silicon, pair made of tin at a substitutional site and antimony at a substitutional site by r²SCAN => binding energy E$_b$ (Sb$_\text{Si}^{•}$ + Sn$_\text{Si}^{×}$ ⇌ (Sb$_\text{Si}$-Sn$_\text{Si}$)$^{•}$, > 0 is attractive) 0.01 eV